Simulation summary

Formula; Symmetry; Functional; Remark; Result
BAlP2; P3m1; PBEsol; without LO-TO splitting; highest phonon wavenumber at q = 0 (without LO–TO splitting) 695 cm⁻¹
LiRuWO6; P-31c; r2SCAN; -; "site magnetic moment (max.) 1.34 μ_B; net magnetization 0.00 T; energy of the lowest non-ferromagnetic order relative to the ferromagnetic state -86 meV per magnetic atom"